Computed values

| Formula | Space group | Method | Result |
|---|---|---|---|
| Mg2CaPAs | Cm, monoclinic | rev-vdW-DF2 | cell volume (Z = 2) 222.9 Å³ |
| PbHfO3 | R3m | r²SCAN | unit cell volume (hexagonal axes) 215.9 Å³; number of formula units Z 3 |
| In3K2RbO6 | P-3m1, trigonal | r²SCAN | unit-cell volume 177.8 Å³; number of atoms in the cell 12 |
| cubic CdCsCl3 | - | LDA | unit cell volume (Z = 1) 133.2 Å³ |
| KRh(PO4)2 | C2/m | r²SCAN | cell volume 327.4 Å³; number of atoms in the cell 24; volume per atom 13.64 Å³ |
| Zn4S2SeTe | I-4, tetragonal | WC | conventional cell volume 350.0 Å³; number of formula units Z 2; volume per atom 21.88 Å³ |
| zircon-type VLuO4 | - | LAK | cell volume 312.2 Å³; number of formula units Z 4 |
| GaCuSeTe | R3m, rhombohedral | PET-OMat-S (machine-learned potential) | volume of the unit cell (hexagonal axes, Z = 3) 310.8 Å³ |
| Ga4Ti3HfSb4 | I4mm, tetragonal | PET-MAD-S 1.6 (machine-learned potential) | unit cell volume 475.3 Å³; number of formula units Z 2 |
| NbTa2PN2 | Pm, monoclinic | r²SCAN | volume of the conventional unit cell (6 atoms) 80.24 Å³; volume per atom 13.37 Å³ |
| In6ScBi17O36 | P1, triclinic | r2SCANh | volume of the unit cell (Z = 1) 971.4 Å³ |
| BaScCuSe3 | Cmcm | r²SCAN | volume of the unit cell (Z = 4) 580.6 Å³ |
| HfSnS4 | C2/c | PET-OMAD-S (machine-learned potential) | unit cell volume 1137 Å³; number of atoms in the cell 48 |
| InAlAu2S4 | P2221, orthorhombic | PBEsol | unit cell volume (16 atoms) 350.9 Å³ |
| Mg3Sb2 | P-3m1 | r²SCAN | cell volume V (Z = 1) 130.9 Å³; volume per atom 26.17 Å³ |
| C12H10Cl2Cu2N2 | P21/c, monoclinic | r2SCAN+rVV10 | conventional cell volume 576.8 Å³; number of formula units Z 2; volume per atom 10.30 Å³ |
| Zn2IrRuScMg | P1, triclinic | PET-OMat-S (machine-learned potential) | unit-cell volume 187.5 Å³; number of atoms in the cell 12 |
| Hf4AlGaS | P-1 | PET-OMAD-S (machine-learned potential) | volume of the conventional unit cell 260.0 Å³; number of formula units Z 2 |
| AlGa4P4As | I-4m2, tetragonal | PBEsol | cell volume V 413.4 Å³; number of atoms in the cell 20 |
| Zn2SSe | P-4m2, tetragonal | r2SCAN+D3(BJ) | unit cell volume (4 atoms) 82.61 Å³ |
| rock salt YSe | - | SCAN | unit cell volume (Z = 4) 190.2 Å³ |
| Rb2BaBiH | P4/mmm | r²SCAN | unit cell volume (Z = 1) 176.1 Å³ |
| forsterite (Mg2SiO4) | Pnma | LDA | volume of the conventional unit cell (Z = 4) 280.0 Å³ |
| Nb2C | Pnma, orthorhombic | r²SCAN | unit cell volume (12 atoms) 169.0 Å³ |
| trigonal BaSi2 | - | PBEsol | unit cell volume 73.16 Å³; number of formula units Z 1 |
| PbNa2Br4 | Cmmm, orthorhombic | PBEsol | unit cell volume (Z = 2) 434.0 Å³ |
| YbSnP2O8 | C2/c, monoclinic | r²SCAN | unit-cell volume (48 atoms) 606.2 Å³ |
| IrRu3 | Pmm2, orthorhombic | r2SCAN+rVV10 | volume of the unit cell (4 atoms) 54.45 Å³ |
| Ca3Ga2P4 | C2/c | MACE-MPA-0 (machine-learned potential) | unit cell volume 814.1 Å³; number of formula units Z 4 |
| IrRu2NbO8 | Imm2, orthorhombic | MACE-MPA-0 (machine-learned potential) | cell volume 272.3 Å³; number of atoms in the cell 24 |
| FePb2 | I4/mcm | r²SCAN | cell volume V (Z = 4) 275.2 Å³; volume per atom 22.94 Å³ |
| In2Ir2YMg | P-3m1, trigonal | HSE06 | unit-cell volume 118.2 Å³; number of formula units Z 1 |